Cu₃Nb in Pm3̄m by rVV10 => cell volume V 57.01 Å³, number of formula units Z 1
TiHfScN₃ in Imm2 by r2SCAN => conventional cell volume (12 atoms) 129.7 Å³
La₄O₄SeS in C2/c by PBE => unit-cell volume (Z = 4) 818.0 Å³
UAg₂F₈ in I4/mmm by HSE06 => cell volume (Z = 2) 381.5 Å³
Y₃CCl₅ in P6̄2m by SevenNet-l3i5 (machine-learned potential) => unit cell volume (Z = 1) 226.6 Å³, volume per atom 25.18 Å³
BiMgPbH in P4/nmm by PBEsol => volume of the unit cell (8 atoms) 179.3 Å³, volume per atom 22.42 Å³
Ni₃Ru₄Mo in Pmm2 by vdW-DF2 => unit cell volume (Z = 1) 112.5 Å³
ZrTiMg₂O₆ in P4/mcc by SevenNet-l3i5 (machine-learned potential) => volume of the conventional unit cell 236.4 Å³, number of formula units Z 2, volume per atom 11.82 Å³
Ga₂NbTi₃ in P3̄m1 by r2SCAN => conventional cell volume (Z = 1) 96.66 Å³
sodium zirconium oxide in C2/c by r2SCAN+D3(BJ) => conventional cell volume (24 atoms) 351.9 Å³, volume per atom 14.66 Å³
AlIr in Pm by PBEsol => volume of the unit cell (Z = 4) 113.1 Å³
Sc₅SbAs₄ in Immm by PBEsol => cell volume V 414.4 Å³, number of atoms in the cell 20, volume per atom 20.72 Å³
lanthanum vanadium trioxide in Pm3̄m by MACE-MPA-0 (machine-learned potential) (remark: not the ground state) => cell volume V 62.08 Å³, number of formula units Z 1
UCrBa₂O₆ in Fm3̄m by r2SCAN+U => volume of the conventional unit cell 576.0 Å³, number of formula units Z 4
ScBr3 in Pm-3m by LDA => unit-cell volume 137.3 Å³, number of formula units Z 1, volume per atom 34.34 Å³
HfTaNb2C2 in P3m1 by PET-OMAD-S (machine-learned potential) => volume of the unit cell (Z = 1) 85.53 Å³, volume per atom 14.25 Å³
Ho3Ga5 in Cmcm by r2SCANh => cell volume 657.3 Å³, number of atoms in the cell 32
Mg₄SSe₂Te in R3m by PBEsol => conventional cell volume (hexagonal axes) 644.2 Å³, number of formula units Z 3, volume per atom 26.84 Å³
D019 GaTi₃ in P6₃/mmc by PBE => conventional cell volume (Z = 2) 131.6 Å³
germanium by r2SCAN => cell volume (8 atoms) 182.9 Å³
InAlP2 in I-42d by r2SCAN-L => volume of the conventional unit cell 364.7 Å³, number of atoms in the cell 16, volume per atom 22.79 Å³
SnGe in R3̄m by GFN1-xTB (tight binding) => unit cell volume (hexagonal axes) 340.7 Å³, number of formula units Z 6
pyrochlore indium digermanate by r2SCAN+rVV10 => volume of the unit cell 917.0 Å³, number of formula units Z 8, volume per atom 10.42 Å³
HfZrS4 in P2/m by PBE+D3(BJ) => conventional cell volume 129.9 Å³, number of formula units Z 1